Computed values

VCa$_{5}$O$_{6}$ [C2/m, #12], -1% [010] uniaxial strain by r²SCANh (remark: not the ground state) => magnetic moment 0.25 μ_B/atom
Ni$_{2}$C [R$\bar{3}$m, #166] by r2SCAN => magnetic moment 0.47 μ_B/atom
NiMg$_{3}$O$_{4}$ [Pm$\bar{3}$m, #221] by r²SCAN+U => magnetic moment 0.00 μ_B/atom
Y$_{10}$Sb$_{3}$Te$_{3}$ [P$\bar{6}$2m, #189] by r²SCAN+rVV10 => magnetic moment 0.00 μ_B/atom